Crystal	Space group	Theory	Mean density of states in a window of roughly ±0.2 eV centred on EF [states/eV per atom]
palladium gold silver silicide (PdAuAg2Si6)	P2	SCAN+rVV10	0.315